lanthanum bismuth selenide (La3Bi2Se) in Immm, no. 71, cell parameters taken from La3Bi2Te; PET-OMAD-S (machine-learned potential) (remark: without LO-TO splitting); highest-frequency Γ mode without LO–TO splitting 136 cm⁻¹
zircon-type NbBO4, n-type carriers; HSE06 + SOC; Seebeck coefficient α for a doping density of 1e+18/cm³ at 900 K -853 uV/K; Seebeck coefficient α for a doping density of 1e+19/cm³ at 900 K -654 uV/K; Seebeck coefficient α for a doping density of 1e+20/cm³ at 900 K -456 uV/K; Seebeck coefficient α for a doping density of 1e+21/cm³ at 900 K -256 uV/K